DFT results

At the r2SCAN+rVV10 level, Ca2 Hg1 Se5 Zn2 (I4̄m2) shows a magnetic moment per formula unit of 0.00 μB. At the hybrid DFT (HSE06) level, H8 Ni3 O12 P2 (P2₁/c) (remark: another spin order may be lower) shows a net magnetic moment per f.u. of 6.0 μ_B. At the r2SCANh level, O32 Sn7 Sr16 W1 (P2/m) (remark: the magnetic order is undecided) shows a magnetic moment of 2.00 μB/formula unit. At the DFT (r2SCAN) level, EuIr2GeAs (P4/nmm) shows a magnetic moment per formula unit of 0.00 μB. According to r2SCAN+rVV10, Se4S5 (C2) has a magnetic moment of 0.00 μB/formula unit. At the DFT (r2SCAN) level, Al2ZrO5 (Cmcm) shows a total magnetic moment per formula unit of 0.00 μB. According to revPBE, FeAuNi2 (Pmma) (remark: another spin order may be lower) has a magnetic moment of 4.50 μB/formula unit. At the r2SCAN+rVV10 level, Ca3 Ni1 Sn3 (C2/m) shows a net magnetic moment of 0.00 μB/formula unit. At the DFT (r2SCAN) level, Hf2 Ti1 Zr3 (P6̄m2) shows a net moment of 0.00 μB/formula unit. At the r2SCANh level, Ba2RuH4 (P42/mnm) shows a magnetic moment per formula unit of 0.00 μB. According to DFT (r2SCAN), Co17 La1 Y1 (R3m) has a magnetic moment of 28.59 μB/formula unit. According to DFT (r2SCAN), Li4 Rh1 Sc1 Sn2 (R3m) has a magnetic moment per formula unit of 0.00 μB. At the rev-vdW-DF2 level, Pb1 S3 (P4̄2₁m) shows a net magnetic moment per f.u. of 0.00 μ_B. According to r2SCAN+rVV10, Br4 Ce1 K1 (C2/m) has a net moment of 1.00 μB/formula unit. According to r2SCAN+U, F6 Ga1 Na3 (C2/m) has a total spin moment of 0.00 μB per formula unit. At the hybrid DFT (HSE06) level, Ca1 Se4 Zn3 (I4̄2m) shows a total magnetic moment of 0.00 μB/formula unit.